compound; space group; case; method; result
CrRh₃; Pm3̄m; -; SevenNet-l3i5 (machine-learned potential); lowest optical phonon at the zone centre (negative if imaginary) 113.9 cm⁻¹
ordered YTiGe₀.₅Si₀.₅; P4mm; -; PBEsol; "lowest optical phonon at the zone centre (negative if imaginary) 119.5 cm⁻¹; resistivity from phonons at 300 K (in the basal plane) 53.23 μΩ cm; resistivity from phonons at 300 K (along c) 133.1 μΩ cm; electron-phonon coupling constant λ 0.360; electrons' mean free path at 300 K 3.160 nm"
ordered KMg₀.₅Cd₀.₅As; P4̄m2; -; BEEF-vdW; lowest optical phonon at the zone centre (negative if imaginary) 78.89 cm⁻¹
CaFHO; R3m; -0.8% equibiaxial strain in (0001); vdW-DF3-opt2; lowest optical phonon at the zone centre (negative if imaginary) 241.9 cm⁻¹
HfNBr; Pmmn; -; r2SCAN+D3(BJ); "lowest optical phonon at the zone centre (negative if imaginary) 61.73 cm⁻¹; mean lattice thermal conductivity at 300 K 11.05 W/(m K); mean lattice thermal conductivity at 300 K with a single isotope of each element 11.19 W/(m K)"
AlGa₂In₃Sb₆; C222; -; r2SCAN; "lowest optical phonon at the zone centre (negative if imaginary) 47.29 cm⁻¹; mean lattice thermal conductivity at 300 K 13.07 W/(m K); mean lattice thermal conductivity at 300 K with a single isotope of each element 13.16 W/(m K)"
In6NP4As; P3m1; at 0.5 GPa; PBEsol; lowest optical phonon at the zone centre (negative if imaginary) 30.21 cm⁻¹
Ca4YScSe6; C2/m; -; MACE-MPA-0 (machine-learned potential); lowest optical phonon at the zone centre (negative if imaginary) 82.25 cm⁻¹
N₆ScY₅; C2/m; -; PBEsol; lowest optical phonon at the zone centre (negative if imaginary) 103.7 cm⁻¹
Ru₂VZn; P4/mmm; -1.5% uniaxial deformation along [110], cell otherwise fixed; r2SCAN; lowest optical phonon at the zone centre (negative if imaginary) 83.91 cm⁻¹
GeO₆Zr₂; Cm; keeping the HfZr₂O₆ lattice; r2SCAN; "lowest optical phonon at the zone centre (negative if imaginary) -150.6 cm⁻¹; mean electronic relative permittivity 4.373; long-wavelength refractive index (mean over directions) 2.091"
CLu₂Zn; P6₃/mmc; -; PBEsol; lowest optical phonon at the zone centre (negative if imaginary) 27.17 cm⁻¹